1. CaFe2O4-type Al₂MgO₄, Al antisite on the Mg site: r2SCAN with HSE06 band edges unpaired electron number in the q = +1 state 0.00, unpaired electron number in the q = 0 state 1, unpaired electron number in the q = -1 state 0.00
2. SiN3Cl in P21/m: PBE0 calculated minimum direct band gap 3.851 eV
3. half-Heusler SnAuSc: GW (G₀W₀@HSE06) calculated lowest direct bandgap 1.67 eV, renormalisation factor Z at the valence-band maximum 0.76, quasiparticle residue at the bottom of the conduction band 0.77, calculated minimum direct band gap with spin-orbit coupling 1.56 eV
4. YNb₃P₆O₂₄ in No. 146: r²SCAN E_hull 0.0 meV/atom, cohesive energy 6.01 eV atom⁻¹, density ρ 3.13 g/cm3